| Crystal | Symmetry | System | experimental value | Theory | Remark | Result |
|---|---|---|---|---|---|---|
| baddeleyite (zirconium(IV) oxide) | - | Ti–F complex (Ti_Zr–F_i) | - | PBE0 | the host may rearrange around Ti_Zr–F_i(0); Ti_Zr–F_i can rearrange into a lower defect | transition level above valence band (0/-1) 1.72 eV |
| Fe3AuO | Cmcm | - | - | r2SCAN + SOC | - | orbital moments (spins along c, Au) 0.033 μB; orbital moments (spins along b, Au) 0.033 μB |
| Sr3AlSb3 | Cmce | - | band gap 0.7 eV | HSE | - | computed band gap 1.03 eV |
| monoclinic YMg9Au3 | #12 | - | - | r²SCAN | - | colour CIELAB (L*) 86; colour CIELAB (a*) 0.00; colour CIELAB (b*) 0.00; colour CIELAB (C*) 0.00 |
| tetragonal Mg2RhAu | #123 | - | - | PBEsol + SOC | - | resistivity at 300 K 7.6 μΩ cm |
| monoclinic Ni3Sn4(100)/cubic ZnS(100) interface | - | - | - | r2SCAN+rVV10 | - | shortest distance across 2.15 Å |
| Cr-jarosite KCr3(SO4)2(OH)6 | - | - | - | r2SCAN+U | - | highest phonon frequency 3655 cm-1; highest longitudinal phonon frequency at gamma 3655 cm-1; mean phonon frequency 751 cm-1; Debye temperature of the mean phonon frequency 1442 K; widest phonon gap 2357 cm-1; zero point energy 139.7 meV/atom |
| triclinic K4UO5 | #2 | electrons in the conduction band | - | HSE06 + SOC | The electrons are so heavy that they may hop rather than move in bands, which the calculation assumes | Seebeck coefficient at 900 K (doping 1e+18 per cm³) -777 μV/K; Seebeck coefficient at 900 K (doping 1e+19 per cm³) -579 μV/K; Seebeck coefficient at 900 K (doping 1e+20 per cm³) -380 μV/K; Seebeck coefficient at 900 K (doping 1e+21 per cm³) -175 μV/K |
| rhombohedral Ca2SrUO6 | #148 | - | - | r²SCAN | doubtful | hole mass (harmonic mean over directions) 2.303 m_e |
| orthorhombic Sr2AlTiS5 | #36 | - | - | r²SCAN | - | elastic constant (C11) 124 GPa; elastic constant (C12) 30.2 GPa; elastic constant (C13) 34.3 GPa; elastic constant (C22) 76.0 GPa; elastic constant (C23) 40.0 GPa; elastic constant (C33) 74.7 GPa |
| rhombohedral RbKSe6At2 | #146 | - | - | PET-MAD-S 1.6 (machine-learned potential) | - | lowest optical phonon at the zone centre (negative if imaginary) 12.04 cm⁻¹ |
| tetragonal LaOsSi3 | #107 | - | - | optB88-vdW | - | lowest optical phonon at the zone centre (negative if imaginary) 113.8 cm⁻¹ |
| Ta2GaC MAX phase | - | dilute limit of V doping | - | r²SCAN | it replaces Ta; with a chemical potential of -0.74 eV for the replaced atom | heat of solution from its element -0.59 eV |
| orthorhombic Cs5SnSbP2 | #62 | - | - | r2SCAN+rVV10 | - | magnetic moment 0.00 μB/atom |
| monoclinic AgMnP2O7 | #14 | - | - | r2SCAN+U | - | elastic constant (C44) 64.1 GPa; elastic constant (C55) 24.7 GPa; elastic constant (C66) 30.0 GPa; elastic constant (C15) -6.5 GPa; elastic constant (C25) -8.8 GPa; elastic constant (C35) 8.1 GPa |
| orthorhombic CaAgGa | #62 | - | - | r²SCAN | - | volume 21.9 Å³/atom |
| orthorhombic YCu6Al5 | #70 | - | - | r²SCAN | - | colour CIELAB (L*) 81; colour CIELAB (a*) 0.00; colour CIELAB (b*) 1; colour CIELAB (C*) 1 |
| orthorhombic Sr2RhPtSn4 | #38 | - | - | r²SCAN | - | shear modulus 28.5 GPa; Young's modulus 74.2 GPa; Poisson ratio 0.30; density 7.92 g/cm³; hydrostatic bulk modulus 58.1 GPa; universal anisotropy index 1.1 |
| NbCoSn | F-43m | holes | - | r2SCAN + SOC | The undoped crystal's own electrons and holes change the coefficient by 10 μV/K or more up to 10¹⁹ per cm³ at 900 K, and the second set's often at heavier doping and lower temperature too. Those values hang on the gap, and on giving electrons and holes the same relaxation time. HSE06 gives these bands a gap of 1.41 eV | Seebeck coefficient at 900 K (doping 1e+18 per cm³) 442 μV/K; Seebeck coefficient at 900 K (doping 1e+19 per cm³) 665 μV/K; Seebeck coefficient at 900 K (doping 1e+20 per cm³) 478 μV/K; Seebeck coefficient at 900 K (doping 1e+21 per cm³) 282 μV/K |
| (Sr0.875Ca0.125)2SiO4 | #14 | random substitutional alloy | - | r²SCAN | - | volume 13.8 Å³/atom |
| tetragonal Pt9Zn2Sb | #123 | - | - | r²SCAN | - | quadrupole coupling size (Sb) 87.7 MHz; highest NQR line (Sb) 26.3 MHz |
| monoclinic CrAu5 | #12 | - | - | GGA-PBEsol | not the ground state | volume 16.6 Å³/atom |
| ScPd4Au5 | P-1 | (001) surface, 12.1 Å film | - | r²SCAN | - | surface energy 1.33 J/m2 |
| monoclinic KCo2ScF8 | #12 | - | - | r2SCAN+U | - | energy above hull 96 meV/atom; density 3.34 g/cm³ |